{"compound": "AlIn3Ga2P2Sb4", "space_group": "C2, No. 5", "method": "PBEsol", "unit cell volume [Å³]": 681.4, "number of atoms in the cell": 24}